Computed values

According to derived from r2SCAN and from the RPA on formation and cohesion (on r2SCAN's orbitals), strontium disulfide in I4/mcm has an excess of the RPA's formation energy over the functional's of -0.039 eV per atom.